Calculated properties

When Co5MnO12 (C2/m, #12) is calculated with r²SCAN+U+rVV10, the E above hull is 183 meV/atom and the D_calc is 5.02 g/cm3.
When CsYMo2O8 (P2/c) is calculated with r2SCAN, the E above hull is 0.0 meV/atom, the energy of cohesion is 5.88 eV per atom and the D_calc is 4.63 g/cm3.
When InIrSe3 (R-3, #148) is calculated with r2SCAN, the E above hull is 56 meV/atom, the energy of cohesion is 3.90 eV per atom, the D_calc is 8.06 g/cm3 and the SOC-corrected formation energy is -0.477 eV per atom.
When Bi3GaS6 (Cmc21, #36) is calculated with r²SCAN+rVV10, the E above hull is 34 meV/atom, the energy of cohesion is 3.42 eV per atom, the D_calc is 6.05 g/cm3 and the SOC-corrected formation energy is -0.406 eV per atom.
When RbSi3BO8 (C2, #5) is calculated with r2SCAN, the E above hull is 1 meV/atom, the energy of cohesion is 6.24 eV per atom and the D_calc is 3.06 g/cm3.
When Mg5Te4Se (P3m1, #156) is calculated with r²SCAN+rVV10, the E above hull is 19 meV/atom, the energy of cohesion is 3.28 eV per atom, the D_calc is 3.71 g/cm3 and the SOC-corrected formation energy is -1.091 eV per atom.
When BaSn2O3 (Cmcm, #63) is calculated with r2SCAN, the E above hull is 88 meV/atom, the energy of cohesion is 4.81 eV per atom, the D_calc is 5.62 g/cm3 and the SOC-corrected formation energy is -1.958 eV per atom.
We ran r²SCAN+U on MnTaWO6 (P42nm, #102) and found that its E above hull is 28 meV/atom and its D_calc is 8.16 g/cm3.
We ran r2SCAN on EuF2 (Fm-3m) and found that its E above hull is 0.0 meV/atom, its energy of cohesion is 5.40 eV per atom and its D_calc is 6.44 g/cm3. Experiment gives it a density of 6.495 g/cm³ (cubic).
When C24H42As2Cl2Pd (P-1) is calculated with r²SCAN+rVV10, the E above hull is 130 meV/atom, the energy of cohesion is 4.28 eV per atom and the D_calc is 1.67 g/cm3.
When aluminum orthoniobate (AlNbO4) (P2/c, #13) is calculated with r2SCAN, the E above hull is 15 meV/atom, the energy of cohesion is 6.64 eV per atom and the D_calc is 5.07 g/cm3.
We ran r²SCAN+rVV10 on C3H7O5P (P21/c, #14) and found that its E above hull is 93 meV/atom, its energy of cohesion is 4.55 eV per atom and its D_calc is 1.80 g/cm3.
When K3EuF7 (Cm, #8) is calculated with r2SCAN, the E above hull is 15 meV/atom, the energy of cohesion is 4.09 eV per atom and the D_calc is 3.25 g/cm3.
When NbVO4 (P21/c, #14) is calculated with r²SCAN+U, the E above hull is 7 meV/atom and the D_calc is 5.24 g/cm3.
When Mg2MnSe3 (Imm2, #44) is calculated with r²SCAN+rVV10, the E above hull is 32 meV/atom, the energy of cohesion is 3.79 eV per atom and the D_calc is 3.68 g/cm3.
We ran r2SCAN on BaSrCu2O4 (Amm2) and found that its E above hull is 21 meV/atom, its energy of cohesion is 4.75 eV per atom and its D_calc is 5.60 g/cm3.
We ran r²SCAN+rVV10 on NaTl2SbBr6 (P21/c, #14) and found that its E above hull is 14 meV/atom, its energy of cohesion is 2.76 eV per atom, its D_calc is 5.36 g/cm3 and its SOC-corrected formation energy is -0.970 eV per atom.
We ran r2SCAN on AlSnIrO6 (P-31c, #163) and found that its E above hull is 84 meV/atom, its energy of cohesion is 5.24 eV per atom, its D_calc is 7.64 g/cm3 and its SOC-corrected formation energy is -1.804 eV per atom.
We ran r2SCAN on Zn2GeSiAs4 (I-4, #82) and found that its E above hull is 0.0 meV/atom, its energy of cohesion is 3.13 eV per atom and its D_calc is 5.01 g/cm3.
When Ta3I7 (Cmce, #64) is calculated with r²SCAN+rVV10, the E above hull is 0.0 meV/atom, the energy of cohesion is 4.07 eV per atom, the D_calc is 6.84 g/cm3 and the SOC-corrected formation energy is -0.536 eV per atom. As measured, it has a density of 6.85 g/cm³.
When CsCrO3Cl (Pnma) is calculated with r2SCAN, the E above hull is 0.0 meV/atom, the energy of cohesion is 4.24 eV per atom and the D_calc is 3.41 g/cm3.
When K2PtCl3F (Amm2, #38) is calculated with r²SCAN+rVV10, the E above hull is 34 meV/atom, the energy of cohesion is 3.62 eV per atom, the D_calc is 3.88 g/cm3 and the SOC-corrected formation energy is -1.785 eV per atom.
When Bi2AuPuO8 (P-1, #2) is calculated with r2SCAN, the E above hull is 35 meV/atom, the energy of cohesion is 4.29 eV per atom, the D_calc is 9.22 g/cm3 and the SOC-corrected formation energy is -1.434 eV per atom.
When RbLiZrS3 (P21/m, #11) is calculated with r2SCAN, the E above hull is 2 meV/atom, the energy of cohesion is 4.54 eV per atom and the D_calc is 3.16 g/cm3.